Simulation summary

[r2SCAN meta-GGA] pseudowollastonite (CaSiO3) [C2/c], (112) surface, ending in O (out of SiO4) over Ca (out of CaSi), O, half a plane of Ca2Si2O4, O, O, Si (out of CaSi), CaO2, SiO3 (out of SiO4) and Ca2SiO2: γ_surf = 0.86 J m-2
[r2SCAN meta-GGA] tetragonal Ti₂MoRu [P4/mmm, tetragonal]: stiffness coefficient c11 = 333 GPa, stiffness coefficient c12 = 159 GPa, stiffness coefficient c13 = 130 GPa, stiffness coefficient c33 = 332 GPa, stiffness coefficient c44 = 70.8 GPa, stiffness coefficient c66 = 63.3 GPa
[r2SCAN meta-GGA] monoclinic Sr₈Ag₂Zn [C2/m, monoclinic]: hydrostatic bulk modulus = 15.9 GPa
[optB86b-vdW] hexagonal Cd₄Pd₂GaAl [P-6m2, hexagonal], at the lattice parameters of Mg₄Pd₂GaAl: mean density of states in a window of roughly ±0.2 eV centred on E_F = 0.231 states/eV per atom
[vdW-DF2] cubic Ba₂IrCuO₆ [Fm-3m, cubic], substitutional silver impurity at the copper site, 1 out of 4 (remark: doubtful: it includes the strain energy of another functional's geometry): substitutional energy = 0.78 eV
[HSE06 hybrid DFT] MgZnS2 [P3m1]: calculated widest DOS gap near the Fermi level E_F = 3.683 eV, calculated ε(lowest unoccupied) − ε(highest occupied) = 3.683 eV
[r2SCAN meta-GGA] α-FeSi₂ contact on Si(110), with S segregation: interface energy per unit area = 1.13 J m-2
[r²SCAN+rVV10 shifted to the HSE06 gap] FrNbCl6 [C2/c]: absorption threshold for vertical transitions at α = 1 μm⁻¹ = 3.51 eV, calculated offset of the absorption onset above the band gap = 0.10 eV, absorption threshold for vertical transitions at α = 10 μm⁻¹ = 3.59 eV, direct-transition absorption coefficient α(589 nm) = 0.00 per μm, η_max of an ideal 0.5 μm thick solar cell (direct transitions only) = 1.3 %
[PBE0] α-quartz silicon(IV) oxide, silicon vacancy adjacent to lithium at an interstitial site (remark: the atom fills the vacancy; v_Si–Li_i(-3) may not be converged; v_Si(-4) may not be converged): pair binding energy (positive means attraction) for (V_Si–Liᵢ) (q = -3) formed from V_Si (q = -4) + Liᵢ (q = +1) = 5.80 eV
[r²SCAN+U] orthorhombic FrTlNiF₆ [Imma, orthorhombic]: net magnetization = 0.00 Bohr magnetons per atom
[r2SCAN meta-GGA] hexagonal YCo₆Si₄ [P-6m2, hexagonal]: net magnetization = 0.00 Bohr magnetons per atom
[r²SCAN+rVV10] monoclinic C₈H₅NiS₅ [P2₁, monoclinic]: calculated VBM–CBM gap = 0.57 eV
[HSE06 hybrid DFT] rhombohedral PbMn(SeO₄)₂ [R32, rhombohedral]: largest unsigned sphere-projected magnetic moment among manganese sites = 4.33 μ_B
[r²SCAN+U] monoclinic NiMnV₂O₇ [C2, monoclinic]: electron effective mass in a direction tilted 16 degrees from the c axis = 2.7 m₀, effective electron mass at 16° to the a* axis = 4.8 m₀, electron m* (∥ b) = 7.3 m₀
[r²SCAN + SOC] trigonal Y₆Ge₃S₁₄ [P3, trigonal], negative charge carriers (e⁻): S (600 K, doping 1e+18 cm⁻³) = -663 μV K⁻¹, S (600 K, doping 1e+19 cm⁻³) = -465 μV K⁻¹, S (600 K, doping 1e+20 cm⁻³) = -270 μV K⁻¹, S (600 K, doping 1e+21 cm⁻³) = -97 μV K⁻¹
[PET-OMAD-S (machine-learned potential)] SiGe8C [R3m]: incompressibility = 76 GPa
[DFT (PBEsol)] Rb3AuC4N4 [R3c]: formation energy per atom = -0.13 eV atom⁻¹
[r²SCAN+rVV10] tetragonal Cu₃In₃SiSe₈ [P-4, tetragonal]: electron density-of-states effective mass = 0.12 m₀, N_c at 300 K = 1e+18 cm^-3, energy offset of the second conduction band from the first = 1.08 eV, valence-band hole effective mass = 0.85 m₀, m_dh* = 1.6 m₀, effective density of states in the valence band at 300 K = 5.1e+19 cm^-3
[HSE06 + SOC] SiTe [Cm], electrons: S (300 K, doping 1e+18 cm⁻³) = -485 μV K⁻¹, S (300 K, doping 1e+19 cm⁻³) = -295 μV K⁻¹, S (300 K, doping 1e+20 cm⁻³) = -142 μV K⁻¹, S (300 K, doping 1e+21 cm⁻³) = -42 μV K⁻¹
[r2SCAN meta-GGA] hexagonal SrRh₃Al₂ [P6/mmm, hexagonal]: formation energy per atom = -0.78 eV atom⁻¹
[r²SCAN+rVV10 with HSE06 band edges] MgZn2Te3 [Cc], Zn on Te's site, site 4a at 0.37 0.24 0.63, in the growth that favours it most: defect formation energy of the +2 charge state for E_F at the valence band edge = 0.96 eV, defect formation energy of the +1 charge state for E_F at the valence band edge = 1.80 eV, defect formation energy of the 0 charge state for E_F at the valence band edge = 2.75 eV, defect formation energy of the -1 charge state for E_F at the valence band edge = 4.38 eV, defect formation energy of the -2 charge state for E_F at the valence band edge = 6.43 eV, defect formation energy of the -3 charge state for E_F at the valence band edge = 9.44 eV
[r2SCAN meta-GGA] tetragonal WFe₂Pt [P4/mmm, tetragonal]: paramagnetic Curie temperature θ_p = -1200 K
[r²SCAN+rVV10 with HSE06 band edges] I-42d ZnGeAs2(110) on F-43m GaAs(110): VBO (ZnGeAs₂ relative to GaAs) = 0.0882 eV, CBO (ZnGeAs₂ relative to GaAs) = -0.196 eV
[HSE06 + SOC] orthorhombic Li₃IrH₆ [Pnma, orthorhombic], p-type transport: S (300 K, doping 1e+18 cm⁻³) = 604 μV K⁻¹, S (300 K, doping 1e+19 cm⁻³) = 407 μV K⁻¹, S (300 K, doping 1e+20 cm⁻³) = 226 μV K⁻¹